DFT results

Bi4Pt3La3 (I-43d) / r²SCAN+rVV10 / elastic stiffness constant C11 116 GPa / elastic stiffness constant C12 67.8 GPa / elastic stiffness constant C44 27.2 GPa
Rh2RuFe (P4/mmm) / DFT (r2SCAN) / elastic stiffness constant C11 484 GPa / elastic stiffness constant C12 99.6 GPa / elastic stiffness constant C13 186 GPa / elastic stiffness constant C33 395 GPa / elastic stiffness constant C44 168 GPa / elastic stiffness constant C66 113 GPa
Ni8Mo (I4/mmm) / DFT (r2SCAN) / elastic stiffness constant C11 387 GPa / elastic stiffness constant C12 112 GPa / elastic stiffness constant C13 200 GPa / elastic stiffness constant C33 315 GPa / elastic stiffness constant C44 142 GPa / elastic stiffness constant C66 58.8 GPa
RhCr3S6 (R-3) / DFT (r2SCAN) / elastic stiffness constant C15 -2.6 GPa
guanidinium tribromocadmate (C2/c) / r²SCAN+rVV10 / elastic stiffness constant C11 18.8 GPa / elastic stiffness constant C12 8.4 GPa / elastic stiffness constant C13 9.4 GPa / elastic stiffness constant C22 27.3 GPa / elastic stiffness constant C23 17.0 GPa / elastic stiffness constant C33 37.5 GPa
MnZr5Sb2 (I4/mcm) / DFT (r2SCAN) / elastic stiffness constant C11 220 GPa / elastic stiffness constant C12 80.7 GPa / elastic stiffness constant C13 59.8 GPa / elastic stiffness constant C33 178 GPa / elastic stiffness constant C44 44.2 GPa / elastic stiffness constant C66 82.9 GPa
PuTlH2Br8 (P-1) / r²SCAN+rVV10 / elastic stiffness constant C44 5.0 GPa / elastic stiffness constant C55 4.2 GPa / elastic stiffness constant C66 3.8 GPa / elastic stiffness constant C14 -0.3 GPa / elastic stiffness constant C15 1.8 GPa / elastic stiffness constant C16 1.0 GPa
AlInSr (C2/m) / DFT (r2SCAN) / elastic stiffness constant C11 85.7 GPa / elastic stiffness constant C12 27.3 GPa / elastic stiffness constant C13 19.2 GPa / elastic stiffness constant C22 84.4 GPa / elastic stiffness constant C23 23.8 GPa / elastic stiffness constant C33 82.0 GPa
Ga4AgPd3Y2 (P-4m2) / DFT (r2SCAN) / elastic stiffness constant C11 116 GPa / elastic stiffness constant C12 110 GPa / elastic stiffness constant C13 102 GPa / elastic stiffness constant C33 145 GPa / elastic stiffness constant C44 40.4 GPa / elastic stiffness constant C66 31.8 GPa
V2P3O12 (P-1) / r²SCAN+U / elastic stiffness constant C24 7.7 GPa / elastic stiffness constant C25 8.5 GPa / elastic stiffness constant C26 -4.9 GPa / elastic stiffness constant C34 -1.3 GPa / elastic stiffness constant C35 6.9 GPa / elastic stiffness constant C36 -3.5 GPa
Sc3Zn4Ga4 (Immm) / DFT (r2SCAN) / elastic stiffness constant C11 98.7 GPa / elastic stiffness constant C12 68.6 GPa / elastic stiffness constant C13 66.5 GPa / elastic stiffness constant C22 183 GPa / elastic stiffness constant C23 45.1 GPa / elastic stiffness constant C33 188 GPa
Nb4TaSc (P-1) / DFT (r2SCAN) / elastic stiffness constant C24 9.2 GPa / elastic stiffness constant C25 -2.1 GPa / elastic stiffness constant C26 5.8 GPa / elastic stiffness constant C34 -9.6 GPa / elastic stiffness constant C35 -3.1 GPa / elastic stiffness constant C36 -6.0 GPa
ZrSrSi2O7 (C2) / DFT (r2SCAN) / elastic stiffness constant C46 24.4 GPa
Ru10MnNb5B4 (P4/m) / DFT (r2SCAN) / elastic stiffness constant C16 -5.8 GPa
Ta2Nb3W2 (C2/m) / DFT (r2SCAN) / elastic stiffness constant C44 54.9 GPa / elastic stiffness constant C55 56.2 GPa / elastic stiffness constant C66 67.2 GPa / elastic stiffness constant C15 -11.1 GPa / elastic stiffness constant C25 -7.9 GPa / elastic stiffness constant C35 14.7 GPa
AgCa2Si (R3m) / r²SCAN+rVV10 / elastic stiffness constant C11 84.5 GPa / elastic stiffness constant C12 20.9 GPa / elastic stiffness constant C13 15.3 GPa / elastic stiffness constant C33 30.0 GPa / elastic stiffness constant C44 8.7 GPa / elastic stiffness constant C14 2.3 GPa